We ran r²SCAN+rVV10 on C8H8Cl2CuN4O8 (C2/c) and found that its elastic constant (C46) is -1.2 GPa.

We ran r²SCAN+U on Hg2NiPoO6 (R-3) and found that its mean Bader charge (Hg) is 1.09 e, its mean Bader charge (Ni) is 1.42 e, its mean Bader charge (Po) is 2.91 e and its mean Bader charge (O) is -1.09 e.

We ran r2SCAN on Mn2Al2Si (P4/nmm) and found that its net magnetic moment is 0.99 μB/atom.

We ran r2SCAN on CaAlGe2 (P-3m1) and found that its mean interband ε2 from 800 to 2500 nm is 3.8.

We ran HSE06 on a random alloy of Zn0.5Mg0.5GeAs2 (I-42d) and found that its calculated band gap with spin-orbit coupling is 1.16 eV and its calculated gap bowing is 0.22 eV.

We ran r2SCAN on KIF6 (R-3) and found that its nearest neighbours (I–F) is 2.00 Å and its nearest neighbours (K–F) is 2.86 Å.

We ran BLYP on MoPt2Se4STe (Cm) (remark: doubtful: it includes the strain energy of another functional's geometry) and found that its formation energy is -0.20 eV/atom.

When P63/mmc Tm(0001) on P63/mmc K3Bi(0001) is calculated with r²SCAN+rVV10 (remark: this method failed a lab check: work of separation), the work of separation is 0.58 J/m².